Simulation summary

When orthorhombic Ca2MgRu2 in Immm is calculated with PET-OMat-S (machine-learned potential), the Hill-averaged shear modulus GH is 36.32 GPa, the E_VRH is 91.96 GPa, the VRH Poisson's ratio is 0.266, the aggregate compressional wave velocity VP is 4.974 km/s, the vt (polycrystal) is 2.809 km/s and the θD from the mean sound velocity is 331.4 K.
When tetragonal Li2PdH4 in I4/mmm is calculated with r2SCAN meta-GGA, the theoretical smallest direct gap is 2.38 eV.
We ran r²SCAN+U on orthorhombic Bi2MnRuO8 in Cmmm (remark: may be too low, without LO-TO splitting) and found that its maximum phonon frequency is 668 cm⁻¹.
We ran r²SCAN+rVV10 on monoclinic Ba2Cu2NpSe5 in C2/m and found that its theoretical smallest direct gap is 0.65 eV and its theoretical fundamental gap including spin–orbit effects is 0.56 eV.
When ZrHf2Se in Cmcm is calculated with DFT-LDA (remark: doubtful: it includes the strain energy of another functional's geometry), the enthalpy of formation is -0.7 eV/atom.
When monoclinic RbPuSn2F8 in P2/m is calculated with r²SCAN+rVV10, the 5s-projected electron count per Sn site in the occupied bands is 1.7, the mean energy of the filled tin 5s states measured from the valence band edge is -5.23 eV, the 5p-projected electron count per Sn site in the occupied bands is 0.8, the mean energy of the filled tin 5p states measured from the valence band edge is -5.73 eV, the 2p-projected electron count per F site in the occupied bands is 5.6 and the mean energy of the filled fluorine 2p states measured from the valence band edge is -5.86 eV.
When orthorhombic Au2CuAgIn4Te8 in Amm2 (biaxially strained by +3% in the (001) plane) is calculated with GGA-PBEsol, the V/N is 32 Å^3/atom.
We ran GGA-PBEsol on inverse perovskite Ba3GeO in Pnma (remark: doubtful: the gap is so narrow that the bands may be inverted) and found that its average electron effective mass is 0.40 m_e.
When p-type transport in orthorhombic CaTiO3 in Imma is calculated with HSE06 + SOC, the thermopower S with 1e+18 carriers/cm³ at 600 K is 734 μV K⁻¹, the thermopower S with 1e+19 carriers/cm³ at 600 K is 536 μV K⁻¹, the thermopower S with 1e+20 carriers/cm³ at 600 K is 339 μV K⁻¹ and the thermopower S with 1e+21 carriers/cm³ at 600 K is 163 μV K⁻¹.
We ran r2SCAN meta-GGA on tetragonal MgGaAl2 in P4/mmm and found that its magnitude of the Ga quadrupole coupling constant is 6.69 MHz, its frequency of the uppermost Ga NQR line is 3.34 MHz, its Vzz at the Al nucleus is -0.79 ×10²¹ V/m², its asymmetry parameter η of the Al EFG tensor is 0.10, its magnitude of the Al quadrupole coupling constant is 2.80 MHz and its frequency of the uppermost Al NQR line is 0.839 MHz.
We ran r²SCAN+rVV10 on monoclinic C11H12F2N4O3 in P21 and found that its average Bader charge of C is 0.67 e, its average Bader charge of H is 0.23 e, its average Bader charge of O is -1.17 e, its average Bader charge of N is -1.32 e and its average Bader charge of F is -0.68 e.
When monoclinic Ge3Sn4 in C2/m is calculated with GGA-PBEsol, the E − E(P-3m1) is 11.02 meV/atom.
We ran r2SCAN meta-GGA on trigonal KNaSeO3 in P-3m1 and found that its r2SCAN band gap before spin-orbit correction is 4.70 eV.
We ran PBEsol+DMFT on cubic Ni3AgN in Pm-3m (biaxially strained by +1.5% in the (001) plane) and found that its max. long-lived d moment (PM state) is 0.298 μ_B, its largest instantaneous d-shell magnetic moment is 1.062 μ_B and its mass enhancement factor is 1.881.
We ran r2SCAN meta-GGA on orthorhombic Na5WO4N in Cmc21 and found that its B0 is 64 GPa.
When orthorhombic HfSnO4 in Cmmm is calculated with r²SCAN + SOC, the valence-band spin splitting is 0.00 meV, the k-linear spin-splitting coefficient of the valence band is 0.00 eV Å, the conduction-band spin splitting is 0.00 meV and the spin-splitting parameter α of the conduction band is 0.00 eV Å.